First-principles data

Within DFT (PBEsol), ordered In0.5Al0.5As0.25P0.75 (space group P-4m2, no. 115) is found to have a lowest optical phonon at the zone centre (negative if imaginary) of 58.25 cm⁻¹, a mean linear thermal expansion coefficient at 300 K of 3.968 10⁻⁶/K, a mean Grüneisen parameter at 300 K of 0.555, a heat capacity at constant pressure at 300 K of 44.14 J/(mol K) and an entropy at 298.15 K of 56.68 J/(mol K).